Calculated properties

| compound | space group | case | functional | remark | result |
|---|---|---|---|---|---|
| BaAuAlSn2 | I4mm | - | r2SCAN | - | atomic volume 26 Å³/atom |
| Pt7Rh16Ru | Cm | - | r2SCAN | - | G 143 GPa; E 368 GPa |
| Ba2GeNZn | P2_1/m | - | r2SCAN+rVV10 | - | germanium 4p occupation number per atom 3.8; centre of gravity of the occupied Ge 4p states with respect to the Fermi energy -1.09 eV; nitrogen 2p occupation number per atom 4.7; centre of gravity of the occupied N 2p states with respect to the Fermi energy -1.54 eV |
| NiPtY | P-62m | - | r2SCAN | - | spectral reflectance R(λ) at 450 nm 57 %; spectral reflectance R(λ) at 550 nm 56 %; spectral reflectance R(λ) at 633 nm 56 %; spectral reflectance R(λ) at 650 nm 57 % |
| Ba3(BO3)(PO4) | P63mc | electrons | r2SCAN with spin–orbit coupling | - | Seebeck coefficient at 300 K and a carrier concentration of 1e+18 cm⁻³ -449 μV/K; Seebeck coefficient at 300 K and a carrier concentration of 1e+19 cm⁻³ -256 μV/K; Seebeck coefficient at 300 K and a carrier concentration of 1e+20 cm⁻³ -91 μV/K; Seebeck coefficient at 300 K and a carrier concentration of 1e+21 cm⁻³ -16 μV/K |
| Pd4InSi | Pnma | - | r2SCAN | - | formation energy -0.6 eV per atom |
| LaSc3 | P-6m2 | - | r2SCAN | - | resistivity × MFP, worst axis 65.5 ×10⁻¹⁶ Ω m² |
| HfN3NaZr | C2/m | - | r2SCAN | doubtful | harmonic average of the effective mass of holes over crystal directions 0.492 m0 |
| Cl4H2Mn | C2/m | - | r2SCAN+U+rVV10 | - | effective electron mass in the b direction 0.86 m0; electron effective mass along a direction 17° from [10−1] 3.3 m0 |
| O24P6SbV5 | P1 | - | HSE06 | - | magnitude of the largest V magnetic moment within atomic spheres 1.64 μ_B |
| geikielite (MgTiO3) | R-3 | - | r2SCAN | - | hole polaron level depth (ε_pol − E_VBM) 1.94 eV; stabilisation energy of the self-trapped hole relative to the delocalised hole 0.696 eV |
| CGa2La2Ru2 | C2/m | - | r2SCAN | - | electron-phonon interaction constant λel-ph 0.45; relative contribution of the three lowest phonon branches to λ 36 %; critical temperature for superconductivity 0.55 K; Tc (anisotropic) 0.56 K; critical temperature Tc estimated with McMillan's equation 0.65 K; Tc^AD 0.66 K |
| InMn2O7Y | Imma | - | HSE06 | - | harmonic average of the effective mass of holes over crystal directions 0.934 m0; maximum site-projected spin moment 2.809 μ_B |
| Y[B(OH)4](SO4)·2H2O | P-1 | - | r2SCAN+rVV10 | - | average partial charge on yttrium by Bader partitioning 2.38 e; average partial charge on hydrogen by Bader partitioning 0.64 e; average partial charge on boron by Bader partitioning 2.44 e; average partial charge on sulfur by Bader partitioning 4.12 e; average partial charge on oxygen by Bader partitioning -1.40 e |
| F3Fe5O7 | Pmn2_1 | - | r2SCAN+U | - | calculated bandgap energy 0.4 eV |
| Au2Ba3Pd7 | R-3m | - | r2SCAN | - | real part of the relative permittivity at 633 nm 1.2; ε2 at 633 nm 22 |